{"formula": "CaCdHgF6", "sg": "Imm2", "xc": "r²SCAN", "unit-cell volume (18 atoms) [Å³]": 244.4, "volume per atom [Å³]": 13.58}
{"formula": "Ba3SiSe", "sg": "Imma", "xc": "LDA", "unit-cell volume (Z = 4) [Å³]": 809.9, "volume per atom [Å³]": 40.49}